Simulation summary

We ran r2SCAN on HfS2 [P-3m1] and found that its cell volume is 70.71 Å³ and its number of formula units Z is 1.
We ran PBE on CdSnSb2 [I-42d] and found that its cell volume (16 atoms) is 586.1 Å³.